Simulation summary

Compound; Space group; Theory; Result
bcc Ag; -; optB86b-vdW; "unit-cell volume (2 atoms) 34.47 Å³; volume per atom 17.24 Å³"
CsMgBi intermetallic; P4/nmm, #129; DFT (PBE); cell volume (Z = 2) 239.1 Å³
Ni2Sn2O7; Fd-3m; PBE+U; volume of the conventional unit cell (Z = 8) 948.6 Å³
Pb3GeTe4; R-3m; rev-vdW-DF2; "conventional cell volume (hexagonal axes, 24 atoms) 782.4 Å³; volume per atom 32.60 Å³"